First-principles data

When delta-titanium dihydride (space group #225) is calculated with r2SCAN meta-GGA, the cell volume is 85.73 Å³, the number of atoms in the cell is 12 and the volume per atom is 7.144 Å³.
We ran DFT (PBEsol) on cobalt (Co) (space group #225) and found that its cell volume (4 atoms) is 41.99 Å³ and its volume per atom is 10.50 Å³.
We ran DFT (PBEsol) on the W-Mo-Ir-Cu compound WMoIrCu5 (space group #38) and found that its cell volume (16 atoms) is 206.3 Å³.
We ran GFN1-xTB (tight binding) on the tungsten rhenium sulfide W3ReS8 (space group #187) (remark: doubtful: it relaxed to a cell whose proportions differ from the given one's by over 8%) and found that its cell volume (Z = 1) is 206.5 Å³.